First-principles data

crystal; symmetry; method; result
BaMn₂Sb₂; I4/mmm; GGA-PBEsol; "volume of the unit cell (Z = 2) 252.7 Å³; volume per atom 25.27 Å³"
CePa₃O₈; R3̄m; r²SCAN; "volume of the unit cell (hexagonal axes) 494.6 Å³; number of formula units Z 3"
Y4Bi3As; Pm-3m; GGA-PBEsol; "volume of the unit cell (Z = 1) 230.0 Å³; volume per atom 28.75 Å³"
Sm3Ni5Zn; P-3m1; GGA-PBE; "volume of the unit cell (18 atoms) 299.0 Å³; volume per atom 16.61 Å³"